Simulation summary

PET-MAD-S 1.6 (machine-learned potential) gives Ga₂Al₃BN₂As₄ [Cm] a unit cell volume (24 atoms) of 415.9 Å³ and a volume per atom of 17.33 Å³.

PBEsol gives Ni2Cd3 [P-3m1] a unit cell volume (5 atoms) of 84.29 Å³.

SevenNet-l3i5 (machine-learned potential) gives Rb₂LaBiS₄ [P2/m] a volume of the unit cell (8 atoms) of 242.0 Å³.

PBEsol predicts that MnFe₁₁Ag₄Pd₂Ni₂ [I4mm] has a unit cell volume (Z = 2) of 511.4 Å³.